Simulation summary

Experimentally, ZnO (phase not stated) has an electron mass of 0.24 m_e (single crystal, bare mass, above LO phonon frequency, Faraday effect). We ran PBEsol on ZnO (F-43m) and found that its mean electron effective mass is 0.11 m_e.
We ran PBEsol on CsO (caesium peroxide) (P63/mmc) (remark: doubtful) and found that its calculated smallest direct gap is 2.259 eV.
When WSiC2 (P63mc) is calculated with PBEsol, the elastic constant C33 is 486.8 GPa, the elastic constant C44 is 82.99 GPa, the Poisson's ratio (Hill average) is 0.290, the longitudinal speed of sound in a polycrystal is 6.765 km/s, the transverse speed of sound in a polycrystal is 3.680 km/s and the elastic Debye temperature is 541.0 K.
When the Hf-Al compound HfAl2 (P6/mmm) is calculated with LDA (remark: doubtful), the density of states within about 0.2 eV of the Fermi level is 0.472 states/eV per atom.
We ran r²SCAN+U on the manganese palladium fluoride MnPdF4 (Cmmm) and found that its largest atomic moment is 4.28 μB and its magnetisation is 0.99 T.
When the barium platinum germanide BaPtGe (P213) is calculated with r2SCAN, the density is 8.59 g/cm³, the cohesive energy is 4.89 eV/atom and the states at Fermi level is 0.21 per eV per atom.
When a sheet of Sn2Si2S4TeSe3 is calculated with PET-MAD-S 1.6 (machine-learned potential), the energy of mixing from SnSiS2Se2 and SnSiS2Te2 as such sheets is 3.265 meV/atom.
We ran r2SCAN on double perovskite BiLuSr2O6 and found that its formation energy is -2.67 eV/atom.